monoclinic YAuSi2 (space group P21/m, #11) / r2SCAN / electronic density of states at the Fermi level N(E_F) 0.16 per eV per atom
cubic CeCu6O8Br (space group Fm-3m, #225) / r2SCAN / electronic density of states at the Fermi level N(E_F) 0.091 per eV per atom
tetragonal CoNi2Pt9 (space group P4/mmm, #123) / r2SCAN / electronic density of states at the Fermi level N(E_F) 1.21 per eV per atom
Hf4CN (space group Imma) / r2SCAN / electronic density of states at the Fermi level N(E_F) 0.61 per eV per atom
NiCrCl6 (space group P-31m) / r2SCAN+U+rVV10 / electronic density of states at the Fermi level N(E_F) 0.55 per eV per atom
orthorhombic CdNp2F11 (space group Ibam, #72) / r2SCAN+U / electronic density of states at the Fermi level N(E_F) 0.36 per eV per atom
SnGeSe2 (space group P21/m) / r2SCAN+rVV10 / electronic density of states at the Fermi level N(E_F) 0.002 per eV per atom
hexagonal RuTa4S8 (space group P63/mmc, #194) / r2SCAN / electronic density of states at the Fermi level N(E_F) 0.20 per eV per atom